Calculated properties

crystal  space group  system  functional  remark  result  observed
CdAg2O4  No. 88  O self-interstitial (O_i)  HSE  -  transition level above valence band (+1/0) 0.78 eV; transition level below conduction band (+1/0) 1.37 eV  -
Zn4P6N12S  No. 217  substitutional Nd impurity at the Zn site (Nd_Zn)  HSE  4f levels left out  transition level above valence band (+1/0) 4.76 eV; transition level below conduction band (+1/0) 1.06 eV; transition level above valence band (0/-1) 5.19 eV; transition level below conduction band (0/-1) 0.64 eV; transition level above valence band (-1/-2) 5.36 eV; transition level below conduction band (-1/-2) 0.47 eV  -
SrSiN2  No. 14  N vacancy defect (Vac_N), Wyckoff 4e, x = 0.29, y = 0.09, z = 0.92  DD-RSH-CAM  further charges may be stable  transition level above valence band (+3/+2) 0.82 eV; transition level below conduction band (+3/+2) 4.02 eV; transition level above valence band (+2/+1) 1.10 eV; transition level below conduction band (+2/+1) 3.74 eV; transition level above valence band (+1/-1) 3.60 eV; transition level below conduction band (+1/-1) 1.24 eV  -
VCa2O4Cl  No. 57  Ca on the vanadium site (Ca_V)  HSE  -  transition level above valence band (0/-2) 2.57 eV; transition level below conduction band (0/-2) 2.36 eV; transition level above valence band (-2/-3) 2.84 eV; transition level below conduction band (-2/-3) 2.09 eV  -
CdCu2SiTe2S2  No. 42  substitutional Mg impurity at the Cu site (Mg_Cu)  r2SCAN with HSE06 band edges  -  transition level above valence band (+1/0) 1.15 eV; transition level below conduction band (+1/0) 0.02 eV  -
IGZO  No. 10  substitutional Li impurity at the Zn site complexed with a substitutional N impurity at the O site (Li_Zn–N_O), alloy in an ordered configuration  PBE0  Li_Zn–N_O(+4) has rearranged away from the named sites; Li_Zn–N_O(+4) may not be converged  transition level above valence band (+4/+3) 1.04 eV  -
hexagonal-diamond Ge  P63/mmc  Sb on Ge's site  HSE  further charges may be stable  transition level above valence band (+1/0) 0.39 eV; transition level below conduction band (+1/0) 0.00 eV  Ge (Fd-3m): defect level below the conduction band = 10.19 meV (for Sb, donor, ground state)
Li2CaGeO4  I-42m  Ge on Li's site  r2SCAN with HSE06 band edges  -  transition level above valence band (0/-1) 5.09 eV; transition level below conduction band (0/-1) 1.08 eV; transition level above valence band (-1/-2) 5.13 eV; transition level below conduction band (-1/-2) 1.05 eV; transition level above valence band (-2/-3) 5.55 eV; transition level below conduction band (-2/-3) 0.63 eV  -
GaBi3S6  No. 36  substitutional Sn impurity at the Bi site (Sn_Bi), on the 8b lattice site at 0.19, 0.4, 0.07  r2SCAN+rVV10 with HSE06 band edges  -  transition level above valence band (+1/-1) 1.11 eV; transition level below conduction band (+1/-1) 1.03 eV  -
Ba3SrTi4O12  I4mm  O vacancy, site 8c at 0.25 0.25 0.48  HSE  further charges may be stable; By its imaginary polar vibration the perfect crystal would distort at 0 K, and these numbers are for the undistorted form  transition level above valence band (+2/+1) 3.38 eV; transition level below conduction band (+2/+1) 0.09 eV  -
wurtzite magnesium telluride  -  H in an interstitial position (H_i)  HSE  -  transition level above valence band (+1/-1) 1.61 eV; transition level below conduction band (+1/-1) 1.76 eV  -
Zn2WO4  C2/c  Dy on Zn's site  HSE  further charges may be stable; 4f levels left out  transition level above valence band (+1/-1) 1.19 eV; transition level below conduction band (+1/-1) 0.68 eV; transition level above valence band (-1/-3) 1.33 eV; transition level below conduction band (-1/-3) 0.54 eV  -